Calculated properties

tetragonal FeRh₄CuGa₂ (P4/mmm); r2SCAN meta-GGA; bulk modulus 217 GPa
cubic zinc sulfide (110) covered by hexagonal tantalum diboride (101̄1); r²SCAN+rVV10 (remark: this method failed a lab check: work of separation); ideal work of separation 0.903 J/m²
cubic RhAsSe (P2₁3); r²SCAN+SOC (remark: The undoped crystal's own electrons and holes change the coefficient by 10 μV/K or more up to 10¹⁸ per cm³ at 900 K, and the second set's often at heavier doping and lower temperature too. Those values hang on the gap, and on giving electrons and holes the same relaxation time. r2SCAN usually makes a gap too narrow. HSE06 gives these bands a gap of 1.47 eV); 600 K intrinsic carrier concentration 9.4e+15 per cm³; 900 K intrinsic carrier concentration 6.6e+17 per cm³
YAl (Pbcm); r2SCAN meta-GGA; real part of the dielectric constant at a wavelength of 633 nm -2.6; imaginary part of the dielectric function at 633 nm 19
orthorhombic Ag₂SnTeSe₂ (Cmc2₁); r²SCAN+SOC (remark: The undoped crystal's own electrons and holes change the coefficient by 10 μV/K or more up to 10¹⁸ per cm³ at 300 K, up to 10¹⁹ at 600 K and up to 10²⁰ at 900 K, and the second set's often at heavier doping and lower temperature too. Those values, of which some even have their sign reversed, hang on the gap, and on giving electrons and holes the same relaxation time. r2SCAN usually makes a gap too narrow. HSE06 gives these bands a gap of 0.63 eV); undoped Seebeck coefficient at 300 K -261 uV/K; undoped Seebeck coefficient at 600 K -145 uV/K; undoped Seebeck coefficient at 900 K -109 uV/K
hexagonal Ca₇H₁₂Cl₂ (P6̄); GW (G0W0 from r²SCAN); calculated band gap 6.07 eV
Ba4Pt (Pm-3m); r2SCAN meta-GGA; colour parameter L* 78; CIE a* 1; b* coordinate in CIELAB colour space 20; C* (CIELAB color) 20
amorphous Zr₀.₈₇Ti₀.₁₃O₂; r²SCAN+rVV10 (remark: a learned potential made the glass; this method failed its lab check; its conductivities tend to be low); Allen–Feldman κ at 100 K 0.512 W/(m·K); Allen–Feldman κ at 150 K 0.740 W/(m·K); Allen–Feldman κ at 200 K 0.904 W/(m·K); Allen–Feldman κ at 250 K 1.02 W/(m·K); Allen–Feldman κ at 400 K 1.20 W/(m·K); Allen–Feldman κ at 500 K 1.25 W/(m·K)
tetragonal silver indium diselenide, electron transport; r²SCAN+SOC (remark: The undoped crystal's own electrons and holes change the coefficient by 10 μV/K or more up to 10¹⁸ per cm³ at 600 K and up to 10¹⁸ at 900 K, and the second set's often at heavier doping and lower temperature too. Those values hang on the gap, and on giving electrons and holes the same relaxation time. r2SCAN usually makes a gap too narrow. HSE06 gives these bands a gap of 0.90 eV); Seebeck coefficient S at T = 600 K and doping concentration 1e+18 cm⁻³ -246 uV/K; Seebeck coefficient S at T = 600 K and doping concentration 1e+19 cm⁻³ -107 uV/K
orthorhombic NbRh (Pmma), Cd_Rh (site 1 of 2), on 1 of 12 sublattice sites; DFT (PBEsol); density of states N(E) averaged over approximately E_F ± 0.4 eV 0.852 states/eV per atom
CsVP2O7 (P21/c); HSE06 hybrid DFT; max abs(m) in V atomic spheres 1.55 μB
trigonal RbK₂GdV₂O₈ (P3̄m1); r²SCAN+SOC; spin magnetization 0.34 T